According to r²SCAN, amorphous Ga<sub>0.83</sub>Zn<sub>0.09</sub>Sn<sub>0.08</sub>O<sub>1.49</sub> (remark: a learned potential made the glass) has a static dielectric constant of 10.997.

At the r²SCAN level, amorphous Ge32Sb20Se28S20 (remark: a learned potential made the glass) shows a static dielectric constant of 20.070.

At the r²SCAN level, amorphous Se<sub>0.5</sub>Sb<sub>0.25</sub>Sn<sub>0.15</sub>Ag<sub>0.1</sub> (remark: a learned potential made the glass) shows a static dielectric constant of 36.0.

According to r²SCAN, amorphous Ta<sub>0.77</sub>Hf<sub>0.23</sub>O<sub>2.39</sub> (remark: a learned potential made the glass) has a static dielectric constant of 18.2.

According to r²SCAN, amorphous Si66N34 at 2.445 g/cm³ (remark: a learned potential made the glass) has a static dielectric constant of 12.222.

At the r²SCAN level, amorphous Hf<sub>0.83</sub>Si<sub>0.1</sub>La<sub>0.07</sub>O<sub>1.97</sub> (remark: a learned potential made the glass) shows a static dielectric constant of 17.029.

At the r²SCAN level, amorphous Hf<sub>0.5</sub>Ti<sub>0.22</sub>Zr<sub>0.18</sub>Si<sub>0.1</sub>O<sub>x</sub> (remark: a learned potential made the glass) shows a static dielectric constant of 20.192.

At the r²SCAN level, amorphous Te<sub>0.58</sub>In<sub>0.18</sub>Se<sub>0.18</sub>As<sub>0.06</sub> (remark: a learned potential made the glass) shows a static dielectric constant of 30.444.

At the r²SCAN level, amorphous SnZnInO<sub>x</sub> (Sn:Zn:In = 48:34:18) (remark: a learned potential made the glass) shows a static dielectric constant of 14.331.

At the r²SCAN level, amorphous B37Si34Ba29 oxynitride with 14% N (remark: a learned potential made the glass) shows a static dielectric constant of 7.973.